Computed values

According to r2SCAN, InTi5 (P4/mmm, no. 123) has a density of 5.480 g/cm³, a mean distance to the nearest neighbour of 2.829 Å, a lattice constant a of 3.380 Å, a lattice constant c of 9.393 Å and a mean distance from the Ti site to its 14 nearest neighbours of 3.032 Å.
According to HSE06, magnesium selenide (R3m, no. 160) has a calculated band gap of 3.7 eV. When MgSe (zinc blende, F-43m) is measured, the band gap is 4.05 eV (300 K).
At the r2SCAN level, Ti2Co5SiB2 (P4/mbm) shows an energy of formation of -0.6 eV per atom.
According to r2SCAN, RhMoV6 (Cmmm, no. 65) has an electrons per atom (filled shells, V 3d) of 3.9, a band centre from the Fermi level (filled shells, V 3d) of -1.53 eV, an electrons per atom (filled shells, Mo 4d) of 5.5, a band centre from the Fermi level (filled shells, Mo 4d) of -2.31 eV, an electrons per atom (filled shells, Rh 4d) of 8.2 and a band centre from the Fermi level (filled shells, Rh 4d) of -3.72 eV.
At the r2SCAN level, Sn2PtCa (Cmcm, no. 63) shows a states at the Fermi level per eV per atom of its element (Ca 3d) of 0.21, a states at the Fermi level per eV per atom of its element (Pt 5d) of 0.18, a states at the Fermi level per eV per atom of its element (Sn 5s) of 0.075 and a states at the Fermi level per eV per atom of its element (Sn 5p) of 0.25.
At the PET-OMat-S (machine-learned potential) level, WCuPtNi (I-4m2) shows a lowest optical phonon at the zone centre (negative if imaginary) of 128.6 cm⁻¹.
At the r2SCAN level, Sc4PdAu3 (Pmmm) shows a field gradient Vzz (Pd) of 1.16 ×10²¹ V/m², a quadrupole coupling size (Pd) of 18.6 MHz and a highest NQR line (Pd) of 5.50 MHz.
According to r2SCAN, Na3GaF6 (P21/c) has a static permittivity of 7.
At the r2SCAN level, In7MgSr2 (P-4m2, no. 115) shows a width of hyperbolic range of 0.08 eV and a mean interband ε2 from 800 to 2500 nm of 25.
At the r²SCAN+rVV10 level, amorphous Ta-Ti-La-O (cation ratio Ta:Ti:La = 48:27:25) (remark: a learned potential made the glass; this method failed its lab check; its conductivities tend to be low) shows a Allen-Feldman thermal conductivity (100 K) of 0.373 W/(m K), a Allen-Feldman thermal conductivity (150 K) of 0.510 W/(m K), a Allen-Feldman thermal conductivity (200 K) of 0.610 W/(m K), a Allen-Feldman thermal conductivity (250 K) of 0.683 W/(m K), a Allen-Feldman thermal conductivity (400 K) of 0.804 W/(m K) and a Allen-Feldman thermal conductivity (500 K) of 0.843 W/(m K).
At the r2SCAN level, Lu2GeO5 (P21/c) shows an electron Frohlich coupling of 1.87, an electron polaron binding of 119 meV, an electron polaron mass of 0.61 m_e, a hole Frohlich coupling of 6.70 and a mean longitudinal polar phonon of 62 meV.
According to PBEsol, GaCd2AgSe4 (I-4, no. 82) has an elastic constant C33 of 70.14 GPa, an elastic constant C44 of 23.54 GPa, a Poisson's ratio (Hill average) of 0.362, a longitudinal speed of sound in a polycrystal of 3.714 km/s, a transverse speed of sound in a polycrystal of 1.726 km/s and an elastic Debye temperature of 194.8 K.
According to r2SCAN, Al4Ni5Ti (P4/mmm, no. 123) has a volume of 12 Å³ per atom.
At the HSE06 level, CdCaPH (P63mc, no. 186) (under biaxial strain of +1% in the (0001) plane) shows a volume of 19 Å³ per atom.
According to PBEsol, ZnLaSi (Pmmm, no. 47) (remark: without LO-TO splitting) has a top optical phonon of 407 cm⁻¹.
According to r2SCAN, Ga5InP3As3 (P3m1, no. 156) has a lowest optical phonon at the zone centre (negative if imaginary) of 38.52 cm⁻¹.
At the r²SCAN+rVV10 level, hexagonal technetium(0001) covered by cubic Nb3Pt(111) shows a work of separation of 4.64 J/m², a shortest distance across of 2.58 Å and a contact potential of -0.75 eV.
According to HSE06 + spin-orbit coupling, holes in Cu3VSeS3 (R3m) has a Seebeck coefficient at 300 K (doping 1e+18 per cm³) of 501 μV/K, a Seebeck coefficient at 300 K (doping 1e+19 per cm³) of 312 μV/K, a Seebeck coefficient at 300 K (doping 1e+20 per cm³) of 166 μV/K and a Seebeck coefficient at 300 K (doping 1e+21 per cm³) of 69 μV/K.
At the r²SCAN+rVV10 level, WMg2Se5 (Pnnm, no. 58) shows a net moment of 0.0 μB per atom.
At the PBEsol+SOC level, an InRhU(10-10) slab (P-62m, no. 189) (film 6.2 angstroms in thickness) (remark: doubtful: differences from other cells or methods may come from unequal k-meshes, smearings or other settings) shows a largest spin moment on one atom of 2.015 μB and a largest orbital moment on one atom, in size of 3.200 μB.
According to r2SCAN, an Al2Co3Mo(103) slab (P4/mmm, no. 123) (terminated by Al2Co3Mo over Al2Co3Mo) has a moment within spheres of topmost atoms (Co) of 1.63 μB.
At the r2SCAN level, Ga3Ni2La5 (Cmcm, no. 63) shows a nearest neighbours (Ni–Ga) of 2.47 Å, a nearest neighbours (La–Ni) of 2.69 Å and a nearest neighbours (La–Ga) of 3.17 Å.
According to r²SCAN+rVV10, amorphous (Al0.56B0.22Y0.22)2O3 (remark: a learned potential made the glass) has a harmonic heat capacity (500 K) of 0.837 J/(g K) and a harmonic heat capacity (600 K) of 0.883 J/(g K).
According to r2SCAN, PtSr2N2 (I4/mmm, no. 139) (evaluated at temperature T = 300 K) has a cubic forces at classical thermal displacements percent of harmonic of 21, a four phonon percent of heat carrying phonons scattering of 10 and a tunnelling percent of conductivity of 1.